Computed values

- tetragonal CaMn2Si2 (I4/mmm): r2SCAN, by a search for non-collinear orders M_tot (noncollinear) 0.00 μB per formula unit